Simulation summary

CdMgSi₂As₄ (I4̄, tetragonal); GGA-PBEsol; unit cell volume 376.6 Å³; number of formula units Z 2
rubidium titanium oxide Rb₇Ti₈O₂₀ (P2₁/m, monoclinic); r²SCAN; volume of the conventional unit cell 1206 Å³; number of atoms in the cell 70
BeCdSSe (Pmm2, orthorhombic); GGA-PBEsol; volume of the unit cell (4 atoms) 81.45 Å³
cubic caesium tin iodide; PET-OMat-S (machine-learned potential); conventional cell volume 249.8 Å³; number of formula units Z 1
Y-In compound Y₅In (P4/mmm, tetragonal); HSE; volume of the conventional unit cell (6 atoms) 188.6 Å³
lead cadmium sulfide PbCdS₂ (Pmn2₁, orthorhombic); PET-MAD-S 1.6 (machine-learned potential); volume of the unit cell 197.4 Å³; number of formula units Z 2
Cd5SSe4 (R3m); GGA-PBE; unit-cell volume (hexagonal axes) 871.4 Å³; number of formula units Z 3
indium aluminum nitride In₃AlN₄ (Pm, monoclinic); GFN1-xTB (tight binding); unit-cell volume 128.4 Å³; number of formula units Z 1
Hf-Nb-Rh compound Hf₃NbRh₂ (P4/mmm, tetragonal); HSE; cell volume V 108.5 Å³; number of atoms in the cell 6
Sn₂CGe (R3m, rhombohedral); GGA-PBE; volume of the conventional unit cell (hexagonal axes) 272.8 Å³; number of atoms in the cell 12
Cu₂Pt₂AsPS₄ (Cm, monoclinic); r²SCAN; cell volume V (Z = 2) 340.9 Å³
LiPb2LaTi4O12 (I4/mmm); LDA; unit cell volume 459.1 Å³; number of atoms in the cell 40; volume per atom 11.48 Å³
Mg-Ni-Ga compound Mg₂Ni₆Ga₅ (Pm3̄, cubic); r²SCAN; unit cell volume (39 atoms) 512.5 Å³
Sr4Pb4SiGe3 (Pm); r²SCAN; cell volume (12 atoms) 353.1 Å³
Al2AsSb (P3m1); GGA-PBE; unit cell volume 107.0 Å³; number of formula units Z 1
Nb₂CN (Imm2, orthorhombic); PET-OMAD-S (machine-learned potential); unit cell volume 345.5 Å³; number of atoms in the cell 32
hafnium tantalum titanium silicide HfTaTiSi₆ (P2, monoclinic); PET-OMAD-S (machine-learned potential); conventional cell volume (Z = 1) 131.8 Å³
barium magnesium carbonate (R3̄, rhombohedral); r²SCAN; volume of the unit cell (hexagonal axes, 30 atoms) 365.4 Å³; volume per atom 12.18 Å³
lithium niobium sulfide LiNbS₂ (P6̄m2, hexagonal); SevenNet-0 (machine-learned potential); unit cell volume 256.7 Å³; number of atoms in the cell 16; volume per atom 16.04 Å³
Ga2HfO5 (Cmcm); r²SCAN; volume of the conventional unit cell (Z = 4) 382.7 Å³
magnesium aluminum germanide MgAl₂Ge₂ (P3̄m1, trigonal); r²SCAN; volume of the conventional unit cell 98.30 Å³; number of formula units Z 1
Sr-Pd-Cu compound SrPd₂Cu₃ (P6/mmm, hexagonal); r²SCAN; unit cell volume (Z = 1) 100.6 Å³; volume per atom 16.76 Å³
palladium nickel silicide PdNiSi₂ (Pmn2₁, orthorhombic); GGA-PBEsol; cell volume V 105.9 Å³; number of formula units Z 2; volume per atom 13.24 Å³
hcp nickel (P6₃/mmc, hexagonal); ADP (force field); volume of the unit cell (2 atoms) 21.90 Å³
α-cadmium indium selenide; PET-OMat-S (machine-learned potential); unit-cell volume 212.9 Å³; number of formula units Z 1
Al₃NP₂ (C222, orthorhombic); r²SCAN; volume of the unit cell (Z = 4) 395.7 Å³
tetragonal FeMnAs (P4/nmm, tetragonal); r²SCAN; cell volume V (6 atoms) 87.90 Å³
MgKPCl₆ (P312, trigonal); SevenNet-0+D3(BJ) (machine-learned potential); unit-cell volume 237.5 Å³; number of formula units Z 1; volume per atom 26.39 Å³
Zn₂Mg₆SeS₅Te₂ (Fmm2, orthorhombic); HSE; cell volume 1579 Å³; number of formula units Z 4
gold tin antimonide AuSn₄Sb (R3̄m, rhombohedral); GGA-PBEsol; unit-cell volume (hexagonal axes) 491.8 Å³; number of formula units Z 3
scandium gallium nitride Sc₃GaN (Pm3̄m, cubic); SCAN; unit cell volume 83.29 Å³; number of atoms in the cell 5; volume per atom 16.66 Å³
iron platinum oxide FePtO₄ (Imm2, orthorhombic); HSE; unit-cell volume 232.3 Å³; number of atoms in the cell 24